Simulation summary

formula & space group & theory & Re εr at 633 nm wavelength & imaginary part of the dielectric function at 633 nm \\
\hline
Y₆C₂O & C2/m & r²SCAN+rVV10 & 0.81 & 7.9 \\